KCeNbO5 (space group C2/c) by r2SCAN -> E_CB2 − E_CB1 0.00 eV, hole eff. mass 1.7 m_0, DOS effective mass m*_DOS (holes) 5.8 m_0, hole effective density of states (Nv) at 300 K 3.5e+20 per cm³, energy spacing of the two uppermost valence bands 0.58 eV